Simulation summary

When the cubic InP(111)A/rhombohedral RbErS₂(0001) interface, coincidence cell 3 is calculated with r²SCAN+rVV10, the separation work is 0.328 J/m^2, the closest atomic contact across the interface is 3.48 Å and the interfacial dipole energy is 1.57 eV. When CrPaTe₄ (space group C2/m) is calculated with r²SCAN+rVV10 shifted to the HSE06 gap, the refractive index n (λ → ∞) is 3.38, the optical permittivity ε_opt is 11.4, the n(589 nm) is 4.00, the long-wavelength refractive-index anisotropy is 0.557, the Δn at 589 nm is 0.898 and the direct-transition absorption onset at α = 1 × 10⁴ cm⁻¹ is 1.47 eV.